DFT results

We ran r2SCAN+rVV10 on cobalt aluminide (110)/zirconium nitride (110) (rock salt structure) and found that its work of separation is 3.16 J/m², its work of adhesion (at most twice the metal's surface energy) is 3.16 J/m², its contact angle is 79.6 degrees and its spacing is 2.18 Å.
We ran HSE06 with spin–orbit coupling on ThSiS (space group I4/mmm, no. 139) and found that its undoped carriers of each sign (300 K) is 3.6e+20 per cm³, its undoped carriers of each sign (600 K) is 4.1e+20 per cm³ and its undoped carriers of each sign (900 K) is 5.1e+20 per cm³.
We ran GGA-PBEsol on CsRbOsO4 (space group I-4) and found that its shear modulus (Hill average) is 3.31 GPa, its Young's modulus (Hill average) is 9.27 GPa, its elastic constant C11 is 26.59 GPa, its elastic constant C12 is 12.36 GPa and its elastic constant C13 is 11.14 GPa.
We ran HSE06 with spin–orbit coupling on SrCaSn (space group Pnma) and found that its undoped conductivity over relaxation time (300 K) is 7.3e-06 ×10¹⁸ per Ω m s, its undoped conductivity over relaxation time (600 K) is 0.0098 ×10¹⁸ per Ω m s and its undoped conductivity over relaxation time (900 K) is 0.14 ×10¹⁸ per Ω m s.
We ran r2SCAN+rVV10 on the (110) surface plane of Hg$_{2}$CuBSe$_{4}$ (space group I$\bar{4}$2m, no. 121) (remark: perhaps lowered by a distortion) and found that its surface energy is 0.39 J/m2.
When MnAgNaTe$_{2}$ (space group Cm, no. 8) (at 1.5 GPa) is calculated with GGA-PBEsol, the mean electron mass is 2.07 m_e.
We ran r2SCAN shifted to the HSE06 gap on ScZnTlF$_{6}$ (space group Imma, no. 74) and found that its onset of direct absorption at 1 per μm is 6.55 eV, its computed onset above band gap is 0.52 eV, its onset of direct absorption at 10 per μm is 7.26 eV, its direct absorption at 589 nm is 0.00 per μm and its efficiency of an ideal solar cell 0.5 μm thick by direct absorption is 0.0 %.
When C24H38Br2NiO2P2 (space group P-1) is calculated with r2SCAN+rVV10, the field gradient Vzz (Ni) is -13.1 ×10²¹ V/m², the field gradient's asymmetry (Ni) is 0.44, the quadrupole coupling size (Ni) is 51.3 MHz, the highest NQR line (Ni) is 26.5 MHz, the field gradient Vzz (P) is 12.6 ×10²¹ V/m² and the field gradient's asymmetry (P) is 0.58.
When a Sb$_{\mathrm{Zn}}$ center in IGZO (ZnInGaO$_{4}$) (space group R3m, no. 160) is calculated with HSE, the transition level above valence band (+3/+1) is 2.31 eV and the transition level below conduction band (+3/+1) is 0.72 eV.
We ran vdW-DF-cx on Ga$_{2}$Cu$_{2}$ScY (space group P$\bar{3}$m1, no. 164) and found that its volume is 17.6 Å³/atom.
We ran GGA-PBEsol on CdZnBe$_{2}$Se$_{4}$ (space group Pc, no. 7) and found that its mean electronic relative permittivity is 6.801 and its long-wavelength refractive index (mean over directions) is 2.608.
We ran r²SCAN on NiAs-type scandium monotelluride (space group P6$_{3}$/mmc, no. 194) (-1% biaxial strain in the (10-10) plane) and found that its density of states within about 0.2 eV of the Fermi level is 0.770 states/eV per atom, its energy relative to the unstrained cell is 2.105 meV/atom and its mean in-plane stress, positive in tension is -1.183 GPa.
We ran r2SCAN with HSE06 band edges on a WIr/aluminum nitride (000$\bar{1}$) stack (remark: this method failed its lab check) and found that its electron barrier is 3.00 eV and its hole barrier is 2.60 eV.
When GaPt$_{3}$Y$_{2}$Si$_{4}$ (space group P$\bar{4}$m2, no. 115) is calculated with r²SCAN, the mean Bader basin volume (Y) is 15.0 Å³, the mean Bader basin volume (Pt) is 25.1 Å³, the mean Bader basin volume (Ga) is 15.1 Å³ and the mean Bader basin volume (Si) is 13.0 Å³.
When Ba6ZrS8 (space group Fm-3m) is calculated with vdW-DF3-opt1, the energy of formation is -2.17 eV/atom.
When SnBiCa$_{2}$O$_{6}$ (space group R3, no. 146) is calculated with r²SCAN (remark: metallic, and in good metals electrons carry most of the heat), the bulk over shear modulus is 2.22, the longitudinal sound speed is 5.93 km/s, the transverse sound speed is 3.15 km/s, the mean sound speed is 3.52 km/s, the Debye temperature is 436 K and the minimum lattice thermal conductivity is 1.2 W/(m K).
When Ga$_{2}$Au$_{3}$Ca$_{3}$ (space group Cmcm, no. 63) is calculated with r²SCAN, the mean Bader basin volume (Ca) is 14.6 Å³, the mean Bader basin volume (Au) is 32.5 Å³ and the mean Bader basin volume (Ga) is 19.9 Å³.
We ran r²SCAN on InZnMg (space group P6$_{3}$/mmc, no. 194) and found that its permittivity at 633 nm (ε1) is -35 and its permittivity at 633 nm (ε2) is 21.
When Cu$_{2}$CaP$_{2}$ (space group P4/nmm, no. 129) is calculated with r²SCAN, the states at the Fermi level per eV per atom of its element (Ca 3d) is 0.14, the states at the Fermi level per eV per atom of its element (Cu 3d) is 0.19 and the states at the Fermi level per eV per atom of its element (P 3p) is 0.44.
We ran r²SCAN on SnV$_{3}$ (space group Pm$\bar{3}$n, no. 223) (at 300 K) and found that its lattice thermal conductivity is 24 W/(m K), its isotopically pure lattice thermal conductivity is 25 W/(m K), its lattice thermal conductivity in 100 nm grains is 13 W/(m K), its lattice thermal diffusivity is 9.9 mm²/s, its isochoric heat capacity is 2.42 MJ/(m³ K) and its heat capacity weighted anharmonic linewidth percent of frequency is 0.29.
We ran HSE on Cs2Bi(CO3)2 (space group C2/m) and found that its computed band gap is 2.12 eV.
We ran r²SCAN on La15In4Sn (space group P4/mmm) and found that its net moment is 0.06 μB/atom.
When CoTe$_{5}$ (space group P2/m, no. 10) (at 3 GPa) is calculated with HISS, the density of states within about 0.2 eV of the Fermi level is 0.463 states/eV per atom.
When NbLaSi$_{3}$ (space group I4mm, no. 107) is calculated with anisotropic Eliashberg theory in PBEsol, the superconducting temperature by anisotropic Eliashberg theory is 4.8 K.
We ran r²SCAN on GdWB4 (space group Pbam) and found that its mean Bader charge (Gd) is 1.62 e, its mean Bader charge (W) is 0.81 e and its mean Bader charge (B) is -0.61 e.
We ran r²SCAN on ZnNiCa (space group Imma, no. 74) and found that its volume is 17.1 Å³/atom.
When MoV$_{2}$S$_{2}$Se$_{4}$ (space group P3m1, no. 156) is calculated with PBEsol+DMFT, the largest lasting moment of a d shell in the paramagnet is 0.567 μB, the largest instantaneous moment of a d shell is 1.866 μB and the mass enhancement of the quasiparticles is 1.577.
When a Vac$_{\mathrm{S}}$ center in Y$_{3}$ONS$_{2}$ (space group C2/m, no. 12) (site 4i at 0.22 0 0.15) is calculated with r2SCAN with HSE06 band edges (remark: further charges may be stable), the transition level above valence band (+2/+1) is 1.52 eV, the transition level below conduction band (+2/+1) is 1.72 eV, the transition level above valence band (+1/0) is 2.50 eV and the transition level below conduction band (+1/0) is 0.74 eV.
We ran r²SCAN on InRu$_{5}$Ta$_{4}$ (space group P4/mmm, no. 123) and found that its states at Fermi level with spin-orbit coupling is 0.78 per eV per atom.
When Ti$_{3}$Ba$_{4}$O$_{10}$ (space group Fmm2, no. 42) is calculated with HSE, the computed band gap is 3.87 eV.
When the (100) surface plane of InAgRbCl$_{6}$ (space group C2, no. 5) (13.8 Å film) is calculated with r2SCAN+D3(BJ)-ATM (remark: doubtful: the gap is so narrow that the bands may be crossed or inverted), the computed band gap is 0.05 eV.
We ran r2SCAN+rVV10 on SnTl$_{4}$Se$_{3}$ (space group I4/mcm, no. 140) (remark: metallic, and in good metals electrons carry most of the heat) and found that its bulk over shear modulus is 2.14, its longitudinal sound speed is 2.71 km/s, its transverse sound speed is 1.45 km/s, its mean sound speed is 1.62 km/s, its Debye temperature is 159 K and its minimum lattice thermal conductivity is 0.34 W/(m K).